Calculated properties

crystal	space group	functional	result
Ba2CdB2O6	No. 12	HSE06	unit cell volume 302.1 Å³; number of formula units Z 2
ZrSe3 (zirconium triselenide)	No. 11	GFN1-xTB (tight binding)	unit cell volume (8 atoms) 175.8 Å³; volume per atom 21.97 Å³
Ga2Al2N3P	No. 35	Hartree-Fock	unit cell volume (16 atoms) 209.7 Å³; volume per atom 13.11 Å³
FeReF7	Cm	r2SCAN+U	unit cell volume 248.9 Å³; number of formula units Z 2; volume per atom 13.83 Å³
Cd2Mg3ZnO6	Cm	PBEsol	unit cell volume 313.5 Å³; number of atoms in the cell 24; volume per atom 13.06 Å³
NbNO	No. 12	r²SCAN	unit cell volume (Z = 8) 324.6 Å³
Sb3S2	No. 139	optB88-vdW	unit cell volume 259.1 Å³; number of atoms in the cell 10
PbSnS2	No. 166	PBE	unit cell volume (hexagonal axes, 12 atoms) 312.7 Å³
LaIr5	No. 191	vdW-DF-C09	unit cell volume (Z = 1) 105.1 Å³
Nb3Mo3RuCu	No. 25	HSE06	unit cell volume (Z = 1) 125.2 Å³
Cs3KHf4Te8	No. 160	PBEsol	unit cell volume (hexagonal axes, 48 atoms) 1537 Å³
InBN2	No. 25	rev-vdW-DF2	unit cell volume (Z = 4) 217.7 Å³
SnReSe2Te2	No. 6	rev-vdW-DF2	unit cell volume 153.3 Å³; number of atoms in the cell 6
RuOs2	No. 63	r²SCAN	unit cell volume (12 atoms) 166.1 Å³
tetragonal zirconia	-	PBE	unit cell volume 69.11 Å³; number of formula units Z 2
Rb2Sn2BiSb	No. 156	r2SCAN+rVV10	unit cell volume (Z = 1) 234.7 Å³